RbKC2 (Pmm2) / HSE06 hybrid DFT / unit cell volume 214.5 Å³ / number of atoms in the cell 8
IrRhGe₂ (Pmn2₁) / r2SCAN meta-GGA / unit cell volume (Z = 2) 123.0 Å³
CaZn2P2 (P-3m1) / r2SCANh / unit cell volume (Z = 1) 95.15 Å³
SnNi (Cmcm) / DFT (PBEsol) / unit cell volume 127.5 Å³ / number of formula units Z 4
VTi₅C₃N₃ (P3m1) / PET-MAD-S 1.6 (machine-learned potential) / unit cell volume (Z = 1) 116.2 Å³
Ba2Mn3As2O2 (I-4m2) / HSE06 hybrid DFT / unit cell volume (Z = 2) 363.1 Å³ / volume per atom 20.17 Å³
Mg₅SSe₄ (I4/mmm) / PET-OMat-S (machine-learned potential) / unit cell volume 406.1 Å³ / number of formula units Z 2
hexagonal Na₃Sb (P6₃/mmc) / DFT (PBE) / unit cell volume (Z = 2) 237.3 Å³
Co₄GeSi₃ (R3) / r2SCAN meta-GGA / unit cell volume (hexagonal axes) 261.4 Å³ / number of formula units Z 3
TiCo2Al (Imm2) / DFT (PBEsol) / unit cell volume (8 atoms) 96.60 Å³ / volume per atom 12.08 Å³
Zn₂Cu₆N (Fm-3m) / HSE06 hybrid DFT / unit cell volume (36 atoms) 435.4 Å³
InGa3N4 (I-42m) / HSE06 hybrid DFT / unit cell volume 196.6 Å³ / number of atoms in the cell 16 / volume per atom 12.29 Å³
FeNaN (P4/nmm) / r2SCAN meta-GGA / unit cell volume (6 atoms) 71.58 Å³
B₂AsP (Pmc2₁) / DFT (PBEsol) / unit cell volume (Z = 2) 100.3 Å³
AlPdMg₂ (P6₃/mmc) / HISS / unit cell volume (8 atoms) 144.0 Å³
SnZrO₄ (P2/c) / r2SCAN meta-GGA / unit cell volume 146.5 Å³ / number of atoms in the cell 12 / volume per atom 12.21 Å³
ScTaO4 (Cmc21) / DFT (PBEsol) / unit cell volume (Z = 4) 303.8 Å³
BeCaPH (P3m1) / SevenNet-0 (machine-learned potential) / unit cell volume 55.08 Å³ / number of atoms in the cell 4
AlCo₂Mo (Fm-3m) / EAM (force field) / unit cell volume (Z = 4) 218.7 Å³
Ru2MoSi6 (I4/mmm) / DFT (PBEsol) / unit cell volume (Z = 2) 234.9 Å³
RbBaSnNbO6 (F-43m) / r2SCAN meta-GGA / unit cell volume 546.4 Å³ / number of atoms in the cell 40
SnMg₈Ge₃ (Pm-3m) / DFT (PBEsol) / unit cell volume (12 atoms) 269.2 Å³
InK₂BO₄ (F-43m) / r2SCAN+SOC / unit cell volume (Z = 4) 507.7 Å³ / volume per atom 15.87 Å³
InAuHf (I4/mmm) / r2SCAN meta-GGA / unit cell volume (Z = 4) 261.3 Å³ / volume per atom 21.78 Å³